Simulation summary

* Cr3(P2O7)2 [No. 14]: r2SCAN+U energy of formation -2.39 eV per atom
* TiCo4Pt [F-43m]: DFT-r2SCAN (remark: doubtful) lattice constant a 6.665 Å, density 10.74 g/cm³, mean distance to the nearest neighbour 2.487 Å
* S [P3221]: HSE06+D3 lowest optical phonon at the zone centre (negative if imaginary) 18.28 cm⁻¹
* film of trigonal MgBr2(0001) on cubic BAs(110): r2SCAN+rVV10 with HSE06 band edges valence offset (film less substrate) -2.58 eV, conduction offset (film less substrate) 1.13 eV
* Ag14Mg2Te9 [No. 2]: r2SCAN+rVV10 distance to the next valence band 0.01 eV
* In3HfF7 [No. 8], holes: r2SCAN+SOC Seebeck coefficient at 900 K (doping 1e+18 per cm³) 743 μV/K, Seebeck coefficient at 900 K (doping 1e+19 per cm³) 545 μV/K, Seebeck coefficient at 900 K (doping 1e+20 per cm³) 346 μV/K, Seebeck coefficient at 900 K (doping 1e+21 per cm³) 148 μV/K
* CaZnSi [No. 109]: N12 calculated band gap 0.00 eV
* WSnS2Se2 [No. 164]: r2SCAN+rVV10 density 6.627 g/cm³, mean distance to the nearest neighbour 2.553 Å, lattice constant a 3.528 Å, lattice constant c 12.20 Å, mean distance from the W site to its 6 nearest neighbours 2.568 Å
* Ta2NbFe8Ga [No. 156]: DFT-r2SCAN net moment 1.33 μB per atom
* face-centered cubic Sm: DFT-r2SCAN (remark: 4f moments left out) net moment 0.00 μB per atom
* GdTiMoO6 [No. 19]: r2SCAN+U bulk modulus 175 GPa
* Pd3BiTe [P2/m]: DFT-r2SCAN mean Bader basin volume (Pd) 18.2 Å³, mean Bader basin volume (Bi) 25.2 Å³, mean Bader basin volume (Te) 29.5 Å³
* K2Pb(SO4)2 [R-3m], V on Pb's site: r2SCAN with HSE06 band edges (remark: further charges may be stable) transition level below conduction band (+3/+2) 5.62 eV, transition level above valence band (+2/+1) 1.24 eV, transition level below conduction band (+2/+1) 4.82 eV, transition level above valence band (+1/0) 2.70 eV, transition level below conduction band (+1/0) 3.37 eV
* Ag6TaNbS8 [No. 115]: r2SCAN+rVV10 vibrational free energy (50 K) 33 meV/atom, vibrational free energy (100 K) 27 meV/atom, vibrational free energy (200 K) 5 meV/atom, vibrational free energy (298 K) -28 meV/atom, vibrational free energy (600 K) -171 meV/atom, vibrational free energy (1000 K) -419 meV/atom
* amorphous Si0.79Ca0.21O0.971N0.546: r2SCAN+rVV10 (remark: a learned potential made the glass) harmonic heat capacity (500 K) 0.932 J/(g K), harmonic heat capacity (600 K) 0.991 J/(g K)
* Li2RuTeO6 [No. 34]: DFT-r2SCAN electrons per atom (filled shells, Ru 4d) 5.8, band centre from the valence band top (filled shells, Ru 4d) -3.73 eV, electrons per atom (filled shells, Te 5s) 0.8, band centre from the valence band top (filled shells, Te 5s) -10.86 eV, electrons per atom (filled shells, Te 5p) 1.3, band centre from the valence band top (filled shells, Te 5p) -7.06 eV
* ZrMn3Sb8 [R-3]: DFT-r2SCAN volume 25.8 Å³ per atom
* NaBO2 [R-3c]: DFT-HSE06 calculated band gap 6.04 eV
* PrCuS2 [P21/c], at 300 K: DFT-r2SCAN median free path (heat carriers) 26 nm, median speed (heat carriers) 2.5 km/s, median lifetime (heat carriers) 8.3 ps
* NbRhGe [No. 216], n-type carriers: r2SCAN+SOC (remark: The undoped crystal's own electrons and holes change the coefficient by 10 μV/K or more up to 10¹⁸ per cm³ at 900 K, and the second set's often at heavier doping and lower temperature too. Those values hang on the gap, and on giving electrons and holes the same relaxation time. HSE06 gives these bands a gap of 1.33 eV) Seebeck coefficient at 900 K (doping 1e+18 per cm³) -412 μV/K, Seebeck coefficient at 900 K (doping 1e+19 per cm³) -383 μV/K, Seebeck coefficient at 900 K (doping 1e+20 per cm³) -201 μV/K, Seebeck coefficient at 900 K (doping 1e+21 per cm³) -79 μV/K
* amorphous C81Si19 (ρ = 2.140 g/cm³): r2SCAN+rVV10 (remark: a learned potential made the glass; this method failed its lab check; its conductivities tend to be low) Allen-Feldman thermal conductivity (100 K) 0.386 W/(m K), Allen-Feldman thermal conductivity (150 K) 0.628 W/(m K), Allen-Feldman thermal conductivity (200 K) 0.827 W/(m K), Allen-Feldman thermal conductivity (250 K) 0.984 W/(m K), Allen-Feldman thermal conductivity (400 K) 1.28 W/(m K), Allen-Feldman thermal conductivity (500 K) 1.38 W/(m K)
* Co6Ga5 [C2/m]: DFT-r2SCAN mean Bader basin volume (Co) 12.0 Å³, mean Bader basin volume (Ga) 13.1 Å³
* La3Mg3IrPd2 [No. 189]: DFT-r2SCAN volume 23.6 Å³ per atom
* Ta2RuPt (001) surface [No. 12], film thickness 14.5 Å: HISS+SOC (remark: doubtful: it includes the strain energy of another functional's geometry) surface energy 2.51 J/m²